Simulation summary

formula; space group; method; remark; result
Mg2Mo3O8; P63mc; r2SCAN+U; without LO-TO splitting; highest-frequency Γ mode without LO–TO splitting 853 cm⁻¹
Ag3SbBr2Cl6; C2/m; r2SCAN+rVV10; -; "electron effective mass along [010] 1.3 m₀; electron effective mass at 15° from the normal to the ab plane 1.8 m₀; electron effective mass at 15° from the a axis 7.0 m₀"
Ba2GeP2; P21/c; hybrid DFT (HSE06); -; "computed minimum direct band gap 1.19 eV; computed band gap with SOC 0.95 eV"
C10H6Br2; Pnma; r2SCAN+rVV10; -; "average partial charge on carbon by Bader partitioning -0.03 e; average partial charge on hydrogen by Bader partitioning 0.07 e; average partial charge on bromine by Bader partitioning -0.07 e"
CoTiSe4; P2/m; r2SCAN+rVV10; -; "magnitude of the Ti quadrupole coupling constant 19.5 MHz; maximum titanium nuclear quadrupole resonance (NQR) frequency 4.18 MHz"
Ga2S2Te; I41md; PET-OMAD-S+D3(BJ) (machine-learned potential); -; formation energy from the elements -0.60 eV atom⁻¹
BiSc6Te5; C2/m; r2SCAN+rVV10; -; "C44 56.2 GPa; C55 55.7 GPa; C66 37.3 GPa; C15 -25.8 GPa; C25 25.5 GPa; C35 0.1 GPa"
alpha-mercury diiodide; -; r2SCAN + spin-orbit coupling; -; "thermoelectric power of the undoped crystal at 600 K -683 uV/K; thermoelectric power of the undoped crystal at 900 K -502 uV/K"